Computed values

| crystal | symmetry | case | theory | remark | formation enthalpy [eV per atom] |
|---|---|---|---|---|---|
| Sn₂SrSe₄ | Fdd2, No. 43 | - | BEEF-vdW | it relaxed far from the starting structure | -0.9 |
| CuSn₆Te₂ | P-62m, No. 189 | - | hybrid DFT (HSE06) | - | 0.1 |
| NiHf₃O | Cmcm, No. 63 | - | DFT (r2SCAN) | - | -1.4 |
| BaNbB4 | P6/mmm | - | DFT (r2SCAN) | - | -0.3 |
| MoReS₄ | - | two-dimensional structure | rSCAN | doubtful: it includes the strain energy of another functional's geometry | -0.7 |
| C₁₄H₁₀N₂O₅ | P2₁, No. 4 | - | r2SCAN+rVV10 | - | -0.2 |
| cyanospinel potassium tetracyanocadmate | - | - | r2SCAN+D4 | - | -0.1 |
| Cd₂Hg₂S₃Te | Cm, No. 8 | - | vdW-DF-C09 | - | -0.4 |
| Ag13Zn3 | Amm2 | - | DFT (r2SCAN) | - | 0.0 |
| Ni₃Pt₂Co₃ | R-3m, No. 166 | - | r2SCAN+rVV10 | doubtful: it includes the strain energy of another functional's geometry | 0.0 |
| GaPdSr | P6₃/mmc, No. 194 | - | DFT (r2SCAN) | - | -0.7 |
| LiGdF4 | I41/a | - | revPBE+D3 | - | -3.7 |
| Al₆RhTi | P4/mmm, No. 123 | - | DFT (r2SCAN) | - | -0.5 |
| Au₃Y | Pmmn, No. 59 | - | r2SCAN+rVV10, corrected for spin-orbit coupling | - | -0.8 |
| ScMg7N2 | P-3m1 | - | DFT-PBEsol | - | -0.6 |
| In₂CuSrGe | I4mm, No. 107 | - | rev-vdW-DF2 | - | -0.4 |